Simulation summary

Formula, Space group, System, Method, Highest power factor over relaxation time (300 K) [×10¹⁰ W/(m K² s)], Highest power factor over relaxation time (600 K) [×10¹⁰ W/(m K² s)], Highest power factor over relaxation time (900 K) [×10¹⁰ W/(m K² s)]
BeHg₃Te₄, P4̄3m, CB electrons, HSE06 + SOC, 0.92, 3.9, 11